First-principles data

[r²SCAN] luzonite-type In0.25Ga0.75P: rms displacement along one axis (P, 0 K) = 4.7 pm, rms displacement along one axis (P, 300 K) = 8.1 pm, rms displacement along one axis (Ga, 0 K) = 4.2 pm, rms displacement along one axis (Ga, 300 K) = 8.6 pm, rms displacement along one axis (In, 0 K) = 3.9 pm, rms displacement along one axis (In, 300 K) = 8.9 pm
[r²SCAN] orthorhombic ordered Cd0.2Zn0.8Se0.8S0.2 [Imm2, no. 44]: rms displacement along one axis (S, 0 K) = 5.1 pm, rms displacement along one axis (S, 300 K) = 10.6 pm, rms displacement along one axis (Zn, 0 K) = 4.9 pm, rms displacement along one axis (Zn, 300 K) = 11.6 pm, rms displacement along one axis (Se, 0 K) = 4.2 pm, rms displacement along one axis (Se, 300 K) = 10.1 pm
[r²SCAN] BaSr2PbF8 [I4/mmm]: rms displacement along one axis (F, 0 K) = 6.7 pm, rms displacement along one axis (F, 300 K) = 11.4 pm, rms displacement along one axis (Sr, 0 K) = 4.0 pm, rms displacement along one axis (Sr, 300 K) = 8.8 pm, rms displacement along one axis (Ba, 0 K) = 3.6 pm, rms displacement along one axis (Ba, 300 K) = 8.8 pm
[r²SCAN] wurtzstannite Cu2ZnSnS4: rms displacement along one axis (Sn, 0 K) = 3.8 pm, rms displacement along one axis (Sn, 300 K) = 9.1 pm